- rhombohedral barium borate (BaB2O4) in R-3c, p-type carriers: HSE06 + spin-orbit coupling Seebeck coefficient at 600 K and a carrier concentration of 1e+18 cm⁻³ 749 μV/K, Seebeck coefficient at 600 K and a carrier concentration of 1e+19 cm⁻³ 551 μV/K, Seebeck coefficient at 600 K and a carrier concentration of 1e+20 cm⁻³ 352 μV/K, Seebeck coefficient at 600 K and a carrier concentration of 1e+21 cm⁻³ 148 μV/K
- orthorhombic Na2O6Si2Zn in Fdd2, conduction electrons: HSE06 + spin-orbit coupling Seebeck coefficient at 600 K and a carrier concentration of 1e+18 cm⁻³ -487 μV/K, Seebeck coefficient at 600 K and a carrier concentration of 1e+19 cm⁻³ -292 μV/K, Seebeck coefficient at 600 K and a carrier concentration of 1e+20 cm⁻³ -120 μV/K
- monoclinic I3La3Ru in P2_1/m, p-type carriers: r2SCAN + spin-orbit coupling (remark: The undoped crystal's own electrons and holes change the coefficient by 10 μV/K or more up to 10²⁰ per cm³ at 300 K, up to 10²⁰ at 600 K and up to 10²¹ at 900 K, and the second set's often at heavier doping and lower temperature too. Those values hang on the overlap, and on giving electrons and holes the same relaxation time. r2SCAN can close a real gap. HSE06 gives these bands a gap of 0.14 eV) Seebeck coefficient at 600 K and a carrier concentration of 1e+18 cm⁻³ 19 μV/K, Seebeck coefficient at 600 K and a carrier concentration of 1e+19 cm⁻³ 21 μV/K, Seebeck coefficient at 600 K and a carrier concentration of 1e+20 cm⁻³ 41 μV/K, Seebeck coefficient at 600 K and a carrier concentration of 1e+21 cm⁻³ 52 μV/K
- rhombohedral MgSe2Zn in R3m, p-type carriers: HSE06 + spin-orbit coupling Seebeck coefficient at 600 K and a carrier concentration of 1e+18 cm⁻³ 635 μV/K, Seebeck coefficient at 600 K and a carrier concentration of 1e+19 cm⁻³ 438 μV/K, Seebeck coefficient at 600 K and a carrier concentration of 1e+20 cm⁻³ 249 μV/K, Seebeck coefficient at 600 K and a carrier concentration of 1e+21 cm⁻³ 101 μV/K
- trigonal AsO6SrV in P-31c, conduction electrons: HSE06 + spin-orbit coupling Seebeck coefficient at 600 K and a carrier concentration of 1e+18 cm⁻³ -670 μV/K, Seebeck coefficient at 600 K and a carrier concentration of 1e+19 cm⁻³ -472 μV/K, Seebeck coefficient at 600 K and a carrier concentration of 1e+20 cm⁻³ -274 μV/K, Seebeck coefficient at 600 K and a carrier concentration of 1e+21 cm⁻³ -86 μV/K
- monoclinic Mg2N6Ta2Ti in C2/m, p-type carriers: r2SCAN + spin-orbit coupling (remark: The undoped crystal's own electrons and holes change the coefficient by 10 μV/K or more up to 10¹⁸ per cm³ at 900 K, and the second set's often at heavier doping and lower temperature too. Those values hang on the gap, and on giving electrons and holes the same relaxation time. r2SCAN usually makes a gap too narrow. HSE06 gives these bands a gap of 1.65 eV) Seebeck coefficient at 600 K and a carrier concentration of 1e+18 cm⁻³ 641 μV/K, Seebeck coefficient at 600 K and a carrier concentration of 1e+19 cm⁻³ 445 μV/K, Seebeck coefficient at 600 K and a carrier concentration of 1e+20 cm⁻³ 264 μV/K, Seebeck coefficient at 600 K and a carrier concentration of 1e+21 cm⁻³ 125 μV/K
- tetragonal Ba2Bi2Ca2Se in I4/mmm, p-type carriers: HSE06 + spin-orbit coupling Seebeck coefficient at 600 K and a carrier concentration of 1e+18 cm⁻³ 432 μV/K, Seebeck coefficient at 600 K and a carrier concentration of 1e+19 cm⁻³ 311 μV/K, Seebeck coefficient at 600 K and a carrier concentration of 1e+20 cm⁻³ 132 μV/K, Seebeck coefficient at 600 K and a carrier concentration of 1e+21 cm⁻³ 25 μV/K
- CaTi2O5 in Pbam, holes: r2SCAN + spin-orbit coupling Seebeck coefficient at 600 K and a carrier concentration of 1e+18 cm⁻³ 824 μV/K, Seebeck coefficient at 600 K and a carrier concentration of 1e+19 cm⁻³ 625 μV/K, Seebeck coefficient at 600 K and a carrier concentration of 1e+20 cm⁻³ 427 μV/K, Seebeck coefficient at 600 K and a carrier concentration of 1e+21 cm⁻³ 229 μV/K